Calculated properties

crystal  symmetry  functional  remark  result
tetragonal ZrHfGe2O8  I-4m2, no. 119  LDA  -  unit cell volume 273.1 Å³; number of atoms in the cell 24; volume per atom 11.38 Å³
orthorhombic Ga2ScY5O2  Amm2, no. 38  MACE-MPA-0 (machine-learned potential)  -  unit cell volume (20 atoms) 409.8 Å³
monoclinic TiOF2  C2/c, no. 15  PET-OMat-S (machine-learned potential)  doubtful  unit cell volume 226.2 Å³; number of atoms in the cell 16
orthorhombic Al5Pd3  Pmmm, no. 47  EAM (force field)  doubtful: it relaxed to a cell whose proportions differ from the given one's by over 8%  unit cell volume (Z = 1) 126.9 Å³
PdNiSi  F-43m  GGA-PBEsol  -  unit cell volume 168.6 Å³; number of atoms in the cell 12
cubic SnNiRe  F-43m, no. 216  WC  -  unit cell volume 200.5 Å³; number of formula units Z 4
TlReO4  I41/amd  r²SCAN  -  unit cell volume 457.9 Å³; number of formula units Z 4
monoclinic MoScO4  C2/m, no. 12  r²SCAN+rVV10  -  unit cell volume (Z = 4) 273.4 Å³; volume per atom 11.39 Å³
rhombohedral SnCo4  R-3m, no. 166  r²SCAN  -  unit cell volume (hexagonal axes) 192.6 Å³; number of formula units Z 3
monoclinic IrN2  P2_1/c, no. 14  GAM  -  unit cell volume (12 atoms) 112.8 Å³
cubic Zn4SiIBr3  P-43m, no. 215  PET-OMat-S (machine-learned potential)  -  unit cell volume (Z = 1) 270.8 Å³; volume per atom 30.09 Å³
rhombohedral ZnMgO2  R-3m, no. 166  HSE06  -  unit cell volume (hexagonal axes, 12 atoms) 114.1 Å³; volume per atom 9.510 Å³
monoclinic Ni2Pt3Cu5  P2/m, no. 10  EAM (force field)  doubtful: it relaxed to a cell whose proportions differ from the given one's by over 8%  unit cell volume (Z = 1) 119.7 Å³
WAs  I41md  r²SCAN+SOC  -  unit cell volume (Z = 4) 129.7 Å³; volume per atom 16.22 Å³
CsCl-type LuHg  Pm-3m  r²SCAN  -  unit cell volume 47.36 Å³; number of atoms in the cell 2
tetragonal Au2Pd2V  I4/mmm, no. 139  r²SCAN+SOC  -  unit cell volume (10 atoms) 155.0 Å³